First-principles data

According to r²SCAN, Mg3ZnIn2P2N8 [P1] has a unit cell volume of 188.9 Å³ and a number of formula units Z of 1.
According to GGA-PBEsol, ZrMo2O8 [C2/c] has a volume of the unit cell (44 atoms) of 568.8 Å³ and a volume per atom of 12.93 Å³.
At the PET-OMat-S+D3(BJ) (machine-learned potential) level, C20H16Br2 [P-1] shows a unit cell volume of 390.1 Å³ and a number of formula units Z of 1.
According to PET-OMat-S+D3(BJ) (machine-learned potential), ScNbPt2Sn2 [Pmn2_1] has a unit cell volume (12 atoms) of 247.6 Å³.
According to GGA-PBE, GaYN2 [P-4m2] has a unit-cell volume (4 atoms) of 60.37 Å³.
According to r²SCAN, Li3CoO4 [Cmmm] (remark: not the ground state) has a unit cell volume (Z = 2) of 127.1 Å³.
According to r²SCAN, Cu4Rh [I4/m] has a volume of the unit cell (10 atoms) of 120.5 Å³.
According to PET-OMAD-S (machine-learned potential), Ag2GeS3 [Cc] has a unit cell volume of 516.0 Å³ and a number of formula units Z of 4.